Crystal & Symmetry & System & lab value & Functional & Remark & Result \\
\hline
Al$_{2}$Rb$_{2}$Sb$_{2}$O$_{7}$ & No. 164 & electrons & - & HSE06+SOC & - & S (900 K, doping 1e+18 cm⁻³) -666 uV/K; S (900 K, doping 1e+19 cm⁻³) -468 uV/K; S (900 K, doping 1e+20 cm⁻³) -273 uV/K; S (900 K, doping 1e+21 cm⁻³) -101 uV/K \\
BP & R-3m & - & BP (F-43m): zone-centre LO phonon = 25 THz & DFT-r2SCAN & - & strongest IR peak position 634 cm-1; absolute infrared intensity of the most intense band 109 km/mol; total IR intensity 135 km/mol; maximum polar-mode LO frequency ω$_{LO}$ 767 cm-1 \\
Pt$_{2}$BaGeSb & No. 11 & - & - & DFT-r2SCAN & - & 5p orbital population per Ba atom (occupied states) 6.0; occupied Ba 5p band center relative to the Fermi level -13.26 eV; 5d orbital population per Pt atom (occupied states) 9.1; occupied Pt 5d band center relative to the Fermi level -3.42 eV; 4s orbital population per Ge atom (occupied states) 1.6; occupied Ge 4s band center relative to the Fermi level -8.56 eV \\
ordered Cs$_{0.5}$Rb$_{0.5}$BCl$_{4}$ & No. 147 & - & - & r2SCAN+rVV10 & - & in-plane electron effective mass m*$_{ab}$ 0.48 mₑ; c-axis electron effective mass 0.44 mₑ \\
Cu$_{2}$PtPd$_{9}$ & No. 123 & - & - & r2SCAN+SOC & - & μ₀M_spin 0.19 T \\
IrBa$_{2}$O$_{4}$ & No. 139 & (100) biaxial strain, ε = -0.8% & - & OFR2 & - & density of states within about 0.2 eV of the Fermi energy 0.531 states/eV per atom \\
CrW$_{3}$O$_{12}$ & No. 8 & +3% (001) biaxial strain, out-of-plane dimension fixed & - & DFT-r2SCAN & - & mean NN distance 1.754 angstrom; minimum first-shell coordination distance d$_{min}$ of W 1.748 angstrom; d$_{max}$ from W to its first coordination shell 2.291 angstrom \\
ZrY$_{2}$N$_{3}$ & No. 12 & - & - & DFT-r2SCAN & - & magnetic moment per atom 0.0 μB/atom \\
AgK$_{2}$RbF$_{6}$ & No. 14 & - & - & DFT-r2SCAN & - & formation energy -2.3 eV per atom \\
V$_{3}$InO$_{9}$ & No. 15 & - & - & DFT-r2SCAN & - & electron–LO-phonon coupling constant α$_{e}$ 5.16; conduction-band polaron binding energy 341 meV; average LO phonon energy 61 meV \\
tetragonal trilead tetraoxide & - & - & - & r2SCAN+SOC & - & energy separation of the spin-split valence bands 0.00 meV; valence-band linear Rashba/Dresselhaus spin-splitting coefficient 0.00 eV Å; conduction-electron spin splitting 0.00 meV; CB spin-splitting coefficient α 0.00 eV Å \\
Ge$_{2}$TiTe$_{4}$ & No. 12 & - & - & DFT-HSE06 & doubtful: it includes the strain energy of another functional's geometry & formation energy -0.3 eV per atom \\
ordered Na$_{0.5}$Li$_{0.5}$GaSe$_{2}$ & No. 82 & - & - & r2SCAN+rVV10 & - & electron effective mass 0.28 mₑ \\
Fe$_{8}$MoLi$_{4}$ & No. 87 & - & - & a learned potential, on slabs that it relaxed and DFT didn't & - & weighted surface energy ⟨γ⟩ from the Wulff construction (slabs optimised with an ML potential, not with DFT) 1.37 J/m^2; Wulff area fraction of the main facet family from slabs relaxed with a machine-learning potential but not with DFT 61 %; equilibrium morphology flatness from MLFF-optimised slabs without DFT re-optimisation 1; equilibrium morphology elongation (slabs optimised with an ML potential, not with DFT) 1.44; Wulff particle sphericity Ψ (surface slabs relaxed by a machine-learning force field, not DFT) 0.89 \\
RuMo$_{3}$CN & No. 5 & - & - & DFT-PBEsol & - & density of states within about 0.4 eV of the Fermi energy 0.644 states/eV per atom \\
BiGe$_{3}$Te$_{6}$ & No. 2 & - & - & r2SCAN+rVV10 & - & bulk modulus 25 GPa \\
Sr4Ta2O9 & P63/m & Eu on Sr's site, site 2b at 0 0 0, in the growth that favours it most & - & r2SCAN with HSE06 band edges & - & formation energy with the Fermi level at midgap -0.36 eV \\
KVO$_{9}$S$_{2}$ & No. 19 & - & - & DFT-HSE06 & - & computed band gap 3.2 eV \\
K2TlBiI6 & R3 & - & - & r2SCAN+rVV10 & - & mean atomic volume 46 Å³ per atom \\
Th(C$_{2}$O$_{4}$)$_{2}$·4H$_{2}$O & No. 15 & - & - & r2SCAN+rVV10 & - & elastic stiffness C46 -9.5 GPa \\
Ti$_{4}$ZrHfN$_{6}$ & No. 156 & point defect F$_{\mathrm{N}}$ (site 2 of 6), 1/24 substitution & - & DFT-HSE06 & - & density of states within about 0.4 eV of the Fermi energy 0.314 states/eV per atom \\
diamond-cubic germanium & - & (Ga$_{\mathrm{Ge}}$ + Ga$_{\mathrm{Ge}}$) complex & - & DFT-HSE06 & - & E$_{CBM}$ - E(−/2−) 0.48 eV \\
SnBa$_{2}$K$_{4}$P$_{4}$ & No. 9 & - & - & r2SCAN+rVV10 & - & CB effective mass m$_{e}$* at 7° from the a* direction 0.28 mₑ; conduction-band effective mass along b 0.30 mₑ; effective electron mass at 7° to the c direction 0.44 mₑ \\
MnCuAuZn & F-43m & - & - & DFT-r2SCAN & - & mean atomic volume 14 Å³ per atom \\
GaZnFrF$_{6}$ & No. 74 & - & - & DFT-r2SCAN & - & electron effective mass 0.45 mₑ \\
Y$_{2}$SrSi$_{2}$S$_{8}$ & No. 9 & - & - & DFT-r2SCAN & - & elastic stiffness C11 69.3 GPa; elastic stiffness C12 25.2 GPa; elastic stiffness C13 34.4 GPa; elastic stiffness C22 64.6 GPa; elastic stiffness C23 34.1 GPa; elastic stiffness C33 94.9 GPa \\
MnNi14Al & P4/mmm & - & - & r2SCAN+SOC & - & μ₀M_spin 0.84 T \\
Ga$_{2}$In$_{4}$P$_{5}$As & No. 156 & - & - & PET-OMat-S (machine-learned potential) & - & shear modulus (VRH average) 32.95 GPa; polycrystalline Young's modulus (Hill) 83.47 GPa; elastic constant C$_{11}$ 106.9 GPa; elastic constant C$_{12}$ 37.78 GPa; elastic constant C$_{13}$ 30.68 GPa; elastic constant C$_{33}$ 124.9 GPa \\
Ti$_{6}$NSe$_{2}$ & No. 12 & - & - & DFT-r2SCAN & - & unscreened Drude plasma energy 2.44 eV; smallest principal value of unscreened ħω_p 2.23 eV; position of the lowest plasmon resonance 20.47 eV; plasmonic quality factor −ε$_{1}$/ε$_{2}$ at 633 nm 0.06; solar absorptivity of the opaque material 42 %; visible light transmittance of a 10 nm film 23 % \\
Ba4PtAg & P4/mmm & - & - & DFT-r2SCAN & - & ρ × λ (worst axis) 29.5 ×10⁻¹⁶ Ω m² \\
ZnHg$_{2}$Mg$_{3}$S$_{6}$ & No. 156 & - & - & DFT-PBEsol & - & lowest zone-center optical phonon frequency (negative if imaginary) 21.41 cm-1 \\
Au$_{4}$Sc$_{3}$Si$_{2}$ & No. 12 & - & - & DFT-r2SCAN & - & modulus of rigidity 49.1 GPa; elastic modulus (E) 130 GPa; lateral contraction ratio ν 0.32; D$_{calc}$ 9.95 g/cm3; modulus of hydrostatic compression 112 GPa; universal anisotropy index (5G_V/G$_{R}$ + K$_{V}$/K$_{R}$ − 6) 0.44 \\